Computed values

crystal  space group  method  result
monoclinic NiAgCu3  Cm, monoclinic  PET-OMat-S (machine-learned potential)  unit cell volume 128.5 Å³; number of atoms in the cell 10; volume per atom 12.85 Å³
tetragonal Ta3S  P4/nmm, tetragonal  r2SCAN meta-GGA  cell volume V 141.5 Å³; number of atoms in the cell 8
orthorhombic Ba2ZnF6  Cmce, orthorhombic  HSE06 hybrid DFT  volume of the conventional unit cell 553.0 Å³; number of formula units Z 4
orthorhombic SrGaAlTe2S2  Pnc2, orthorhombic  mBEEF  volume of the conventional unit cell (14 atoms) 423.8 Å³; volume per atom 30.27 Å³
willemite (zinc silicate)  -  RPBE  unit cell volume (hexagonal axes) 1677 Å³; number of atoms in the cell 126
Cs2VMnF6  Fm-3m  LAK  unit cell volume (40 atoms) 644.6 Å³
zinc-blende ZnS  F-43m  GGA-PBEsol  unit-cell volume (Z = 4) 153.6 Å³
rhombohedral ordered Sn0.5Si0.5Pb7  R3m, rhombohedral  PET-MAD-S 1.6 (machine-learned potential)  unit cell volume (hexagonal axes, 48 atoms) 1898 Å³; volume per atom 39.54 Å³